{"compound": "B2NP", "space_group": "Pmn21", "system": "(100) surface, 4.3 Å film", "method": "HSE", "computed smallest direct gap [eV]": 1.732}
{"compound": "Nb₆MoPt", "space_group": "I4/mmm", "method": "r²SCAN", "volume [Å³/atom]": 17.3}
{"compound": "PrCdAsO", "space_group": "P4/nmm", "method": "r²SCAN", "field gradient Vzz (Cd) [×10²¹ V/m²]": -2.25, "field gradient's asymmetry (Cd)": 0.00, "field gradient Vzz (As) [×10²¹ V/m²]": 5.56, "field gradient's asymmetry (As)": 0.00, "quadrupole coupling size (As) [MHz]": 41.8, "highest NQR line (As) [MHz]": 20.9}
{"compound": "monolayer PbI₂ in contact with Ta₂Se", "method": "r2SCAN+rVV10", "unrelaxed work of separation [J/m²]": 0.236, "spacing [Å]": 3.466, "work function of the contact [eV]": 3.754, "change of vacuum level on adding the sheet [eV]": 0.055}